{"formula": "K2S (potassium sulfide)", "sg": "#225", "case": "temp. 300 K", "xc": "r²SCAN+rVV10", "κ_lat [W/(m K)]": 4.9, "isotopically pure κph [W/(m K)]": 4.9, "lattice contribution to the thermal conductivity with 100 nm grains [W/(m K)]": 3.2, "phonon thermal diffusivity Dph [mm²/s]": 4.0, "CV per unit volume [MJ/(m³ K)]": 1.20, "heat-capacity-weighted anharmonic linewidth-to-frequency ratio in percent": 4.0}
{"formula": "CaHfO3 (calcium hafnate)", "sg": "#74", "xc": "r2SCAN", "effective mass of electrons [m_0]": 0.68}
{"formula": "Sr2Ir2Zn3Ga", "sg": "Cm", "xc": "r2SCAN", "real part ε1 of the complex permittivity for 633 nm light": -7.8, "absorptive part ε2 of the complex permittivity for 633 nm light": 20}
{"formula": "CsSnCl3 (cesium tin chloride)", "sg": "#140", "xc": "r2SCAN", "hole effective mass (harmonic mean over directions) [m_0]": 0.127}
{"formula": "skutterudite rhodium triantimonide", "xc": "r2SCAN", "Rh-site Vzz [×10²¹ V/m²]": -2.47, "(Vxx − Vyy)/Vzz at the Rh site": 0.00, "Sb-site Vzz [×10²¹ V/m²]": -16.5, "(Vxx − Vyy)/Vzz at the Sb site": 0.67, "abs(CQ) for Sb [MHz]": 217, "highest Sb NQR frequency [MHz]": 60.6}
{"formula": "Y6HfS8", "sg": "#225", "xc": "r2SCAN", "B0 [GPa]": 89}
{"formula": "Sn2NbSiS6", "sg": "P1", "xc": "r²SCAN+rVV10", "formation energy [eV/atom]": -0.78}
{"formula": "K2NiPuO6", "sg": "#139", "xc": "r²SCAN+U shifted to the HSE06 gap", "refractive index in the long-wavelength limit": 3.05, "ion-clamped dielectric constant": 9.31, "n at 589 nm": 2.46, "long-wavelength birefringence": 0.995, "birefringence (λ = 589 nm)": 0.053, "lowest photon energy with direct absorption coefficient α_dir ≥ 1 μm⁻¹ [eV]": 1.30}